Computed values

With HSE06, we obtain for the gadolinium copper oxide Gd3CuO6 [P-1] a ν of the strongest IR band at the HSE06 level of 318 cm⁻¹, an IR intensity of the strongest mode (HSE06) of 1520 km/mol per formula unit, a HSE06 total integrated infrared absorption intensity per unit volume of 55.48 km/mol per Å³, a HSE06 intensity of the strongest IR band as a share of the total IR intensity of 20 % and a highest Γ-point phonon frequency without LO–TO splitting (HSE06) of 642 cm⁻¹.